Computed values

Calculations on MgFeO2 (space group P21/c) with r²SCAN+U yield a ρ_calc of 4.77 g/cc and an energy above the convex hull of competing phases of 14 meV per atom.
With r2SCAN, we obtain for In3AsP2 (space group Cc) a ρ_calc of 5.00 g/cc, an energy above the convex hull of competing phases of 3 meV per atom and a crystal binding energy relative to isolated atoms of 3.19 eV per atom.
Calculations on MnNi2 (space group Immm) with r2SCAN yield a ρ_calc of 8.39 g/cc, an energy above the convex hull of competing phases of 106 meV per atom, a crystal binding energy relative to isolated atoms of 4.29 eV per atom and a DOS at the Fermi level of 0.89 per eV per atom.
With r2SCAN, we obtain for pseudobrookite Sc2TiO5 a ρ_calc of 3.62 g/cc and a crystal binding energy relative to isolated atoms of 7.02 eV per atom.
With r2SCAN, we obtain for BaLuCu2Ge2 (space group P-3m1) a ρ_calc of 7.521 g/cc, a ⟨d_NN⟩ of 2.722 Å, a cell parameter a of 4.322 Å, a c lattice constant of 7.979 Å and a mean bond length between the Lu site and its 12 nearest neighbours of 2.904 Å.
Calculations on Hf2ZrGe3Sb2Te (space group P4/nmm) with r²SCAN+rVV10 yield a ρ_calc of 9.02 g/cc, an energy above the convex hull of competing phases of 1 meV per atom, a crystal binding energy relative to isolated atoms of 5.08 eV per atom and a DOS at the Fermi level of 0.25 per eV per atom.
With r2SCAN, we obtain for Mn2CrO6 (space group P42/mnm) a ρ_calc of 5.16 g/cc, an energy above the convex hull of competing phases of 14 meV per atom and a crystal binding energy relative to isolated atoms of 5.05 eV per atom.
With r²SCAN+rVV10, we obtain for a-La0.48Hf0.25Al0.17Mg0.1O0.977N0.399 (remark: a learned potential made the glass) a volumetric mass density of 6.469 g/cc, a Young's modulus of 99.367 GPa, an average cation coordination number of 5.616, an average distance between bonded atoms of 2.284 Å and an energy of formation of -2.918 eV per atom.